Simulation summary

| compound | symmetry | method | elastic constant (C44) [GPa] | elastic constant (C55) [GPa] | elastic constant (C66) [GPa] | elastic constant (C14) [GPa] | elastic constant (C15) [GPa] | elastic constant (C16) [GPa] |
|---|---|---|---|---|---|---|---|---|
| triclinic C10H12ClN3O | P-1, No. 2 | r²SCAN+rVV10 | 8.0 | 6.4 | 1.9 | 1.1 | 2.1 | 1.3 |